DFT results

Task: estimate the G0W0 from r2SCAN result for hexagonal BeLiP (space group P63mc, #186) (start: r²SCAN, carriers: both).
Answer: mh* (G0W0, heaviest direction) 0.81 mₑ, assured hole density-of-states effective mass (G0W0) 0.44 mₑ, G0W0 Fermi surface complexity factor for holes 1.8 and assured Fermi surface complexity factor for holes from G0W0 1.8